Computed values

* hexagonal Hf₆RuSi₂ in P6̄2m, no. 189: r²SCAN density of states at the Fermi energy 1.00 per eV per atom